formula & space group & theory & result \\
\hline
Y$_2$MgSe$_4$ & P2/m & r2SCAN+rVV10 & unit cell volume 179.7 Å³; number of formula units Z 1 \\
V2AlAs3 & P21 & r2SCAN+rVV10 & conventional cell volume (Z = 8) 868.8 Å³; volume per atom 18.10 Å³ \\
Ge6NbSi4Sn & C222, no. 21 & SevenNet-l3i5 (machine-learned potential) & cell volume 565.9 Å³; number of atoms in the cell 24 \\
Mg$_2$Cd$_2$Zn$_4$Te$_5$Se$_3$ & Pm & r²SCAN & unit cell volume 463.8 Å³; number of formula units Z 1 \\
nickel monoboride & Pnma & r²SCAN & volume of the conventional unit cell (8 atoms) 63.38 Å³ \\
Ti$_4$AuIn$_3$ & P4/mmm & optB88-vdW & unit cell volume (8 atoms) 148.3 Å³; volume per atom 18.54 Å³ \\
Cs$_2$Co$_2$O$_5$ & R-3c & r²SCAN & volume of the unit cell (hexagonal axes) 1194 Å³; number of atoms in the cell 54; volume per atom 22.12 Å³ \\
ordered CsCuS$_{0.5}$Se$_{0.5}$ & Amm2 & PET-OMat-S (machine-learned potential) & unit cell volume (12 atoms) 431.9 Å³; volume per atom 35.99 Å³ \\
γ-CuTi-type ZrAg & - & GGA-PBEsol & cell volume (Z = 2) 77.51 Å³ \\
Hf5Ag3 & P4/mmm & r²SCAN & unit cell volume (Z = 1) 160.6 Å³ \\
beta-strontium carbodiimide & - & BEEF-vdW & unit-cell volume (hexagonal axes, Z = 3) 213.6 Å³ \\
VNbCB & R3m & GGA-PBE & unit cell volume (hexagonal axes) 127.1 Å³; number of atoms in the cell 12 \\
TiRu$_3$P$_2$ & Pmc2$_1$ & GGA-PBEsol & unit cell volume 157.9 Å³; number of atoms in the cell 12 \\
chalcopyrite-type ZGP & - & r²SCAN & unit-cell volume 318.3 Å³; number of formula units Z 4 \\
Cs2VAs2 & Ibam & r²SCAN & volume of the conventional unit cell 729.0 Å³; number of atoms in the cell 20 \\
ZnTl$_2$SnSb$_4$ & I-42m & HISS & unit cell volume (16 atoms) 536.1 Å³; volume per atom 33.51 Å³ \\
zincblende gallium(III) arsenide & - & GGA-PBE & volume of the conventional unit cell 189.4 Å³; number of formula units Z 4 \\
NbVO$_4$ & C2 & r2SCAN+U & unit cell volume (12 atoms) 146.8 Å³; volume per atom 12.23 Å³ \\
FeCo$_2$Pd & P3m1 & GGA-PBEsol & unit cell volume (Z = 1) 47.48 Å³ \\
tungsten diboride & Pmmn & GGA-PBE & cell volume V 57.66 Å³; number of atoms in the cell 6 \\
CuOsCa$_2$O$_6$ & Fm-3m & MACE-MPA-0 (machine-learned potential) & unit-cell volume 490.7 Å³; number of formula units Z 4; volume per atom 12.27 Å³ \\
Co3Cu4Al5 & Cmm2 & GGA-PBEsol & unit cell volume (Z = 2) 306.7 Å³ \\
YbNiGa$_4$ & Cmcm & r²SCAN & unit-cell volume (Z = 4) 398.9 Å³ \\
ordered AgSe$_{0.75}$S$_{0.25}$ & Pm & r²SCAN & cell volume 171.2 Å³; number of atoms in the cell 8; volume per atom 21.39 Å³ \\